Computed values

compound	symmetry	method	result
Rh₄SnZn₂Zr	P4/mmm	DFT-r2SCAN	atomic volume 15.1 Å^3/atom
Rb₂Se (110) (Fm-3m) on CuInSe₂ (110) (I-42d)	-	r2SCAN+rVV10	work of separation 0.692 J m⁻²; closest atomic contact across the interface 2.60 Å; interfacial dipole -2.25 eV
Mg₄NiPd₂	R-3m	DFT-r2SCAN	ratio of absorption cross-section to particle volume for a small sphere suspended in water at wavelengths of 400 to 700 nm 25 μm²/μm³; ratio of absorption cross-section to particle volume for a small sphere suspended in water at wavelengths of 700 to 1350 nm 4.1 μm²/μm³
Ge₂O₆Ti	C2/c	DFT-r2SCAN	Frohlich mass (hole) 3.3 m₀; Fröhlich effective mass for electrons 2.2 m₀